First-principles data

crystal & space group & case & functional & mean distance to the nearest neighbour [Å] & mean distance from the Ga site to its 6 nearest neighbours [Å] \\
\hline
ordered GaP$_{0.5}$As$_{0.5}$ & R$\bar{3}$m, #166 & on the lattice of Al2PAs & DFT (PBEsol) & 2.543 & 2.574 \\